HSE run on Ag4CuCl7 (space group Cm) finished: size of the largest magnetic moment inside any copper atomic sphere = 0.67 Bohr magnetons, size of the largest magnetic moment inside any chlorine atomic sphere = 0.17 Bohr magnetons, size of the largest magnetic moment inside any silver atomic sphere = 0.16 Bohr magnetons
HSE run on Ra₃Ni₂H₁₂ (space group #164) finished: size of the largest magnetic moment inside any nickel atomic sphere = 0.51 Bohr magnetons
HSE run on Sc₅Sn₃P (space group #193) finished: size of the largest magnetic moment inside any scandium atomic sphere = 0.21 Bohr magnetons
HSE run on MnInZrF₇ (space group #63) finished: size of the largest magnetic moment inside any manganese atomic sphere = 4.30 Bohr magnetons
HSE run on Ca₂CuN₂ (space group #139) finished: size of the largest magnetic moment inside any nitrogen atomic sphere = 0.31 Bohr magnetons, size of the largest magnetic moment inside any copper atomic sphere = 0.25 Bohr magnetons
HSE run on Bi₂Rh₂O₇ pyrochlore finished: size of the largest magnetic moment inside any rhodium atomic sphere = 0.19 Bohr magnetons
HSE run on Bi2PtIrO8 (space group P2/m) finished: size of the largest magnetic moment inside any iridium atomic sphere = 0.72 Bohr magnetons, size of the largest magnetic moment inside any oxygen atomic sphere = 0.11 Bohr magnetons
HSE run on NaAg₇Cl₁₂ (space group #204) finished: size of the largest magnetic moment inside any silver atomic sphere = 0.38 Bohr magnetons, size of the largest magnetic moment inside any chlorine atomic sphere = 0.18 Bohr magnetons
HSE run on Ba₂AmWO₆ (space group #12) finished: size of the largest magnetic moment inside any americium atomic sphere = 5.33 Bohr magnetons, size of the largest magnetic moment inside any tungsten atomic sphere = 0.40 Bohr magnetons
HSE run on Rb₆TiF₁₂ (space group #148) finished: size of the largest magnetic moment inside any fluorine atomic sphere = 0.34 Bohr magnetons
HSE run on CuCo(PO₄)₂ (space group #11) finished: size of the largest magnetic moment inside any cobalt atomic sphere = 3.08 Bohr magnetons, size of the largest magnetic moment inside any oxygen atomic sphere = 0.13 Bohr magnetons
HSE run on Ba₃PbFe₂O₉ (space group #164) finished: size of the largest magnetic moment inside any iron atomic sphere = 3.61 Bohr magnetons
HSE run on Fe₃(PO₄)₄ (space group #14) finished: size of the largest magnetic moment inside any iron atomic sphere = 3.86 Bohr magnetons, size of the largest magnetic moment inside any oxygen atomic sphere = 0.17 Bohr magnetons
HSE run on RbOsNbO₆ (space group #8) finished: size of the largest magnetic moment inside any osmium atomic sphere = 0.77 Bohr magnetons
HSE run on V5W3O20 (space group P1) finished: size of the largest magnetic moment inside any vanadium atomic sphere = 0.70 Bohr magnetons, size of the largest magnetic moment inside any oxygen atomic sphere = 0.11 Bohr magnetons
HSE run on MgRh3O6 (space group P2/m) finished: size of the largest magnetic moment inside any rhodium atomic sphere = 0.53 Bohr magnetons
HSE run on Ca₃Fe₂Si₄O₁₄ (space group #15) finished: size of the largest magnetic moment inside any iron atomic sphere = 3.93 Bohr magnetons
HSE run on La2CuFeO6 (space group C2/m) finished: size of the largest magnetic moment inside any iron atomic sphere = 3.86 Bohr magnetons, size of the largest magnetic moment inside any copper atomic sphere = 1.00 Bohr magnetons
HSE run on Na₂MnI₂Cl₂ (space group #12) finished: size of the largest magnetic moment inside any manganese atomic sphere = 4.43 Bohr magnetons
HSE run on YCu3V4O12 (space group C2/m) finished: size of the largest magnetic moment inside any vanadium atomic sphere = 1.33 Bohr magnetons, size of the largest magnetic moment inside any copper atomic sphere = 0.70 Bohr magnetons
HSE run on NaUO₂Cl₂ (space group #38) finished: size of the largest magnetic moment inside any uranium atomic sphere = 0.88 Bohr magnetons
HSE run on Sr10Mg4FeMo5O30 (space group P-1) finished: size of the largest magnetic moment inside any iron atomic sphere = 3.54 Bohr magnetons
HSE run on Zn₂MnO₄ (space group #95) finished: size of the largest magnetic moment inside any manganese atomic sphere = 2.65 Bohr magnetons
HSE run on RbCe₂Br₆ (space group #15) finished: size of the largest magnetic moment inside any cerium atomic sphere = 1.28 Bohr magnetons